Simulation summary

Q: What does r²SCAN+rVV10 give for K<sub>3</sub>NaSeSn<sub>2</sub> (space group Fd-3m, no. 227)?
A: The density is 2.89 g/cm3, the ΔE vs. competing phases is 77 meV per atom and the crystal binding energy relative to isolated atoms is 2.64 eV per atom.

Task: estimate the DFT-r2SCAN result for Ir<sub>2</sub>Tb<sub>2</sub>Si (space group C2/c).
Answer: density 12.29 g/cm3, ΔE vs. competing phases 27 meV per atom and DOS at E<sub>F</sub> 0.65 per eV per atom

Q: What does r²SCAN+rVV10 give for Sc<sub>2</sub>Te (space group Pnma, no. 62)?
A: The density is 5.14 g/cm3, the ΔE vs. competing phases is -9 meV per atom, the crystal binding energy relative to isolated atoms is 4.59 eV per atom and the DOS at E<sub>F</sub> is 0.79 per eV per atom.

Task: estimate the DFT-r2SCAN result for Ba<sub>5</sub>Sr<sub>7</sub> (space group Pmm2, no. 25).
Answer: density 2.92 g/cm3

Task: estimate the r²SCAN+U result for LiCrVO4 (space group Imma).
Answer: density 4.10 g/cm3 and ΔE vs. competing phases 23 meV per atom

Q: What does DFT-r2SCAN give for F<sub>48</sub>Ga<sub>7</sub>OsTa<sub>8</sub> (space group P1, no. 1)?
A: The density is 4.61 g/cm3, the ΔE vs. competing phases is 135 meV per atom and the crystal binding energy relative to isolated atoms is 5.06 eV per atom.

Q: What does r²SCAN+rVV10 give for amorphous Si41B29Ca16Y14 oxide (remark: a learned potential made the glass)?
A: The density is 2.847 g/cm3, the Young's modulus E is 68.013 GPa, the average cation CN is 4.473, the average bond length is 1.890 Å and the per-atom formation energy is -3.053 eV per atom.

Q: What does DFT-r2SCAN give for TiVB2 (space group Pmc21) (2 + 2 superlattice)?
A: The density is 5.105 g/cm3, the average nearest-neighbor distance is 2.031 Å, the cell parameter a is 2.993 Å, the unit-cell parameter b is 4.455 Å, the c is 5.877 Å and the average bond length from V to its 7 closest atoms is 2.306 Å.

Task: estimate the DFT-r2SCAN result for Tc<sub>2</sub>Zr (space group Fd-3m, no. 227).
Answer: density 9.34 g/cm3, ΔE vs. competing phases 25 meV per atom, crystal binding energy relative to isolated atoms 6.39 eV per atom and DOS at E<sub>F</sub> 1.19 per eV per atom

Q: What does MS2 give for CuRh<sub>3</sub>Y<sub>2</sub> (space group R-3m, no. 166)?
A: The density is 8.93 g/cm3 and the DOS at E<sub>F</sub> is 0.79 per eV per atom.

Task: estimate the rev-vdW-DF2 result for O<sub>3</sub>SiSn (space group Cmcm, no. 63).
Answer: density 5.646 g/cm3, average nearest-neighbor distance 1.914 Å, cell parameter a 2.777 Å, unit-cell parameter b 11.61 Å, c 7.106 Å and average bond length from Si to its 6 closest atoms 1.829 Å

Q: What does DFT-r2SCAN give for Hg<sub>4</sub>N<sub>10</sub>Zr<sub>11</sub> (space group C2/m, no. 12)?
A: The density is 9.12 g/cm3, the ΔE vs. competing phases is 23 meV per atom, the crystal binding energy relative to isolated atoms is 6.06 eV per atom and the DOS at E<sub>F</sub> is 0.34 per eV per atom.

Q: What does DFT-r2SCAN give for N<sub>4</sub>Si<sub>2</sub>Ti (space group P6<sub>3</sub>/mmc, no. 194)?
A: The density is 3.62 g/cm3 and the crystal binding energy relative to isolated atoms is 5.97 eV per atom.

Task: estimate the DFT-r2SCAN result for Sr2Y2CP2 (space group Cc).
Answer: density 4.22 g/cm3, ΔE vs. competing phases 201 meV per atom and crystal binding energy relative to isolated atoms 4.67 eV per atom

Task: estimate the DFT-r2SCAN result for LiBiH6 (space group P312).
Answer: density 4.285 g/cm3, average nearest-neighbor distance 1.905 Å, cell parameter a 4.702 Å, c 4.491 Å and ⟨d⟩ from the H site to its 2 NNs 1.927 Å

Q: What does DFT-r2SCAN give for AlRh<sub>3</sub>Sr<sub>2</sub> (space group R-3m, no. 166)?
A: The density is 7.354 g/cm3, the average nearest-neighbor distance is 2.752 Å, the cell parameter a is 5.718 Å, the c is 12.22 Å and the ⟨d⟩ from the Sr site to its 16 NNs is 3.250 Å.

Task: estimate the DFT-r2SCAN result for F<sub>6</sub>KNaTi (space group P6<sub>3</sub>/mmc, no. 194).
Answer: density 2.69 g/cm3, ΔE vs. competing phases 151 meV per atom and crystal binding energy relative to isolated atoms 4.67 eV per atom

Task: estimate the DFT-r2SCAN result for inverse spinel Ga<sub>2</sub>MgO<sub>4</sub> (space group Imma, no. 74).
Answer: density 5.34 g/cm3, ΔE vs. competing phases 5 meV per atom and crystal binding energy relative to isolated atoms 5.04 eV per atom
Experimentally, Ga2MgO4 (spinel, Fd-3m) has a density of 5.298 g/cm³ (X-ray density).

Q: What does r²SCAN+rVV10 give for MnS<sub>6</sub>WZn<sub>2</sub> (space group P1, no. 1)?
A: The density is 4.92 g/cm3, the ΔE vs. competing phases is 67 meV per atom, the crystal binding energy relative to isolated atoms is 4.21 eV per atom and the DOS at E<sub>F</sub> is 0.15 per eV per atom.

Q: What does DFT-r2SCAN give for Ba<sub>2</sub>Se<sub>4</sub>Zr (space group P4<sub>2</sub>/ncm, no. 138)?
A: The density is 5.08 g/cm3, the ΔE vs. competing phases is 33 meV per atom and the crystal binding energy relative to isolated atoms is 4.89 eV per atom.

Task: estimate the DFT-r2SCAN result for AlBaSn<sub>3</sub> (space group C2/m, no. 12).
Answer: density 5.53 g/cm3, ΔE vs. competing phases 28 meV per atom, crystal binding energy relative to isolated atoms 3.47 eV per atom and DOS at E<sub>F</sub> 0.10 per eV per atom

Q: What does r²SCAN+rVV10 give for amorphous La<sub>20.2</sub>Al<sub>12</sub>Hf<sub>10.7</sub>O<sub>32</sub>N<sub>25.1</sub> (remark: a learned potential made the glass)?
A: The density is 6.50 g/cm3.

Task: estimate the DFT-r2SCAN result for ZrMnFe (space group Amm2).
Answer: density 7.15 g/cm3, ΔE vs. competing phases 43 meV per atom, crystal binding energy relative to isolated atoms 4.67 eV per atom and DOS at E<sub>F</sub> 0.60 per eV per atom

Q: What does DFT-r2SCAN give for N<sub>4</sub>SiZr<sub>2</sub> (space group P-6m2, no. 187)?
A: The density is 5.62 g/cm3, the ΔE vs. competing phases is 209 meV per atom and the crystal binding energy relative to isolated atoms is 6.45 eV per atom.

Q: What does DFT-r2SCAN give for AtC<sub>2</sub>Cs<sub>2</sub>F<sub>3</sub>KO<sub>6</sub>Pb<sub>2</sub>Tl (space group P-6m2, no. 187)?
A: The density is 5.58 g/cm3.

Task: estimate the DFT-r2SCAN result for CaMgP<sub>4</sub>Pb<sub>2</sub> (space group I-42m, no. 121).
Answer: density 4.374 g/cm3 and average nearest-neighbor distance 2.604 Å

Q: What does DFT-r2SCAN give for Sn4PN7 (space group R3)?
A: The density is 6.858 g/cm3, the average nearest-neighbor distance is 1.744 Å, the cell parameter a is 7.492 Å, the c is 9.024 Å, the average N nearest-neighbor distance is 1.512 Å and the average P nearest-neighbor distance is 1.696 Å.

Q: What does DFT-r2SCAN give for HfNiRh<sub>2</sub> (space group P4/mmm, no. 123)?
A: The density is 12.82 g/cm3, the ΔE vs. competing phases is 2 meV per atom, the crystal binding energy relative to isolated atoms is 6.17 eV per atom and the DOS at E<sub>F</sub> is 0.76 per eV per atom.

Q: What does DFT-r2SCAN give for HfIr<sub>3</sub>Zr<sub>2</sub> (space group Immm, no. 71)?
A: The density is 14.34 g/cm3, the ΔE vs. competing phases is 0 meV per atom, the crystal binding energy relative to isolated atoms is 7.53 eV per atom and the DOS at E<sub>F</sub> is 0.30 per eV per atom.

Q: What does DFT-r2SCAN give for EuO<sub>6</sub>Sr<sub>2</sub>Ta (space group R-3, no. 148)?
A: The density is 6.91 g/cm3, the ΔE vs. competing phases is 11 meV per atom and the crystal binding energy relative to isolated atoms is 6.33 eV per atom.

Q: What does DFT-r2SCAN give for tetragonal MgO<sub>6</sub>Sr<sub>2</sub>Te?
A: The density is 5.67 g/cm3, the ΔE vs. competing phases is -64 meV per atom and the crystal binding energy relative to isolated atoms is 5.01 eV per atom.

Task: estimate the DFT-r2SCAN result for CuOSSb (space group P4/nmm, no. 129).
Answer: density 6.39 g/cm3